DFT results

Compound & Space group & Theory & Result \\
\hline
cesium silver manganese selenide Cs2AgMnSe4 & Fddd & r²SCAN+rVV10 & states at the Fermi level per eV per atom of its element (Ag 4d) 0.041; states at the Fermi level per eV per atom of its element (Mn 3d) 0.12; states at the Fermi level per eV per atom of its element (Se 4p) 0.13 \\
chromium tin oxide CrSn2O5 & P-1 & r²SCAN+U & states at the Fermi level per eV per atom of its element (Cr 3d) 0.92; states at the Fermi level per eV per atom of its element (Sn 5s) 0.048; states at the Fermi level per eV per atom of its element (Sn 5p) 0.014; states at the Fermi level per eV per atom of its element (O 2p) 0.058 \\
lanthanum bismuth arsenide La2BiAs & P6_3/mmc & r²SCAN+rVV10 & states at the Fermi level per eV per atom of its element (La 5d) 0.14; states at the Fermi level per eV per atom of its element (La 4f) 0.023; states at the Fermi level per eV per atom of its element (Bi 6s) 0.00; states at the Fermi level per eV per atom of its element (Bi 6p) 0.12; states at the Fermi level per eV per atom of its element (As 4s) 0.00; states at the Fermi level per eV per atom of its element (As 4p) 0.035 \\
vanadium gallium nitride V2GaN & R3m & r²SCAN & states at the Fermi level per eV per atom of its element (V 3d) 1.12; states at the Fermi level per eV per atom of its element (Ga 4s) 0.010; states at the Fermi level per eV per atom of its element (Ga 4p) 0.091; states at the Fermi level per eV per atom of its element (N 2p) 0.086 \\